DFT results

| compound | symmetry | functional | result |
|---|---|---|---|
| Re2Mo6WC9 | No. 187 | r2SCAN | unit cell volume (18 atoms) 184.5 Å³ |
| AlGa3Sb3As | No. 38 | MACE-MPA-0 (machine-learned potential) | unit cell volume 454.1 Å³; number of atoms in the cell 16 |
| WCrSr2O6 | No. 225 | r2SCAN | unit cell volume (40 atoms) 480.0 Å³; volume per atom 12.00 Å³ |
| Sr2SeTe | No. 160 | r2SCAN | unit cell volume (hexagonal axes, 12 atoms) 556.0 Å³ |
| PdTe2 | Pa-3 | revTPSS | unit cell volume (12 atoms) 285.6 Å³ |
| PbSnNb6 | No. 200 | PBEsol | unit cell volume (8 atoms) 147.2 Å³ |
| Rb2SF4Cl2 | I4/m | HSE03 | unit cell volume (18 atoms) 446.9 Å³ |
| HgCdSSe | No. 160 | PET-OMAD-S (machine-learned potential) | unit cell volume (hexagonal axes, 12 atoms) 320.3 Å³; volume per atom 26.69 Å³ |
| Pd6CoSi | No. 123 | LDA | unit cell volume (8 atoms) 108.0 Å³ |
| Ni12Y2P7 | No. 174 | PBE | unit cell volume 260.0 Å³; number of formula units Z 1 |
| Fe4TiSc | No. 216 | PET-OMat-S (machine-learned potential) | unit cell volume (Z = 4) 326.0 Å³ |
| Np3MgRb3S8 | No. 12 | r²SCAN+rVV10 | unit cell volume (30 atoms) 856.8 Å³ |
| Hg2Zn2S3Se | No. 25 | SevenNet-l3i5+D3(BJ) (machine-learned potential) | unit cell volume 186.3 Å³; number of formula units Z 1 |
| RhCs3F6 | No. 225 | HSE06 | unit cell volume (Z = 4) 872.3 Å³; volume per atom 21.81 Å³ |
| Bi2K6SC4O16 | No. 203 | PBEsol | unit cell volume (232 atoms) 3711 Å³ |
| CsSiO6I | P312 | LAK | unit cell volume 142.6 Å³; number of formula units Z 1; volume per atom 15.84 Å³ |
| TiTa2SiC4 | No. 156 | OFR2 | unit cell volume 102.9 Å³; number of atoms in the cell 8 |
| Pb3Ba5O8 | No. 107 | SevenNet-0+D3(BJ) (machine-learned potential) | unit cell volume 626.0 Å³; number of formula units Z 2; volume per atom 19.56 Å³ |
| Rh2Mg4Sr3Na | No. 6 | r2SCAN | unit cell volume (10 atoms) 295.5 Å³ |
| Ba3Sn2As4 | P21/c | r²SCAN+rVV10 | unit cell volume 1181 Å³; number of formula units Z 4; volume per atom 32.81 Å³ |
| aluminium antimonate (AlSbO4) | No. 113 | HSE06 | unit cell volume (Z = 6) 366.1 Å³; volume per atom 10.17 Å³ |
| WScBa2O6 | No. 166 | r²SCAN+U | unit cell volume (hexagonal axes, Z = 3) 413.7 Å³ |
| NaSrCo2F7 | Imma | r2SCAN | unit cell volume (Z = 4) 584.8 Å³ |
| In2BaO4 | No. 182 | LDA | unit cell volume (14 atoms) 255.6 Å³; volume per atom 18.26 Å³ |
| SnHfSe4 | No. 12 | r²SCAN+rVV10 | unit cell volume 316.0 Å³; number of formula units Z 2 |
| GeZrTi2O8 | P-4m2 | PBEsol | unit cell volume (12 atoms) 120.8 Å³ |
| Al3Hf2 | No. 43 | PBEsol | unit cell volume (Z = 8) 710.0 Å³ |
| NbTiAgBaO6 | No. 216 | HSE06 | unit cell volume 497.6 Å³; number of atoms in the cell 40; volume per atom 12.44 Å³ |
| rubidium lead trifluoride (RbPbF3) | No. 63 | r²SCAN+rVV10 | unit cell volume (20 atoms) 393.6 Å³ |
| PbF | R-3m | r²SCAN+rVV10 | unit cell volume (hexagonal axes) 116.9 Å³; number of atoms in the cell 6 |
| Sc3GeTe2 | No. 71 | r²SCAN+rVV10 | unit cell volume 285.4 Å³; number of atoms in the cell 12; volume per atom 23.78 Å³ |
| AlCdCuS3 | No. 8 | optB88-vdW+U | unit cell volume (12 atoms) 251.3 Å³; volume per atom 20.94 Å³ |